First-principles data

compound; space group; functional; result
monoclinic B1 Li1 O3 Sr1; #12; HSE06; "conventional cell volume 264.2 Å³; number of formula units Z 4"
orthorhombic Cr4 Pd1; #69; PBEsol; "unit cell volume 238.9 Å³; number of atoms in the cell 20"
CsInTe3; P21/c; PET-OMat-S (machine-learned potential); "cell volume V 927.4 Å³; number of formula units Z 4"
Ca5Si2O8(SO4); Pnma; r2SCAN; "volume of the conventional unit cell 1067 Å³; number of formula units Z 4"
hexagonal Ba1 Ir2 Zn3; #191; r2SCAN; "unit cell volume 114.0 Å³; number of atoms in the cell 6"
1T-manganese ditelluride; -; LDA; cell volume V (3 atoms) 67.03 Å³
rhombohedral As4 Ga3 In2 P1; #160; PBEsol; "conventional cell volume (hexagonal axes) 729.6 Å³; number of atoms in the cell 30"
Fe4Pd; I4/mmm; PET-OMat-S (machine-learned potential); "volume of the conventional unit cell 126.5 Å³; number of atoms in the cell 10; volume per atom 12.65 Å³"
orthorhombic hafnium(IV) nitride; #62; r2SCAN; "volume of the conventional unit cell (28 atoms) 338.6 Å³; volume per atom 12.09 Å³"
trigonal N1 Ta1 V1; #156; PBEsol; "conventional cell volume 35.42 Å³; number of formula units Z 1; volume per atom 11.81 Å³"
hexagonal yttrium fluorosulfide; #187; HSE06; "unit-cell volume 50.22 Å³; number of atoms in the cell 3"
tetragonal Pb2 S1 Se1; #115; PBEsol; "unit cell volume 147.3 Å³; number of formula units Z 1"